PBEsol predicts that GaMnNi₂ in I4/mmm has a unit cell volume of 93.03 Å³, a number of formula units Z of 2 and a volume per atom of 11.63 Å³. PBE predicts that Hf₃Sr₂BaO₉ in P3̄m1 has a unit cell volume (15 atoms) of 214.5 Å³.